Zn6S2TeSe3 in P1
functional: r2SCAN meta-GGA
volume: 22.5 Å³ per atom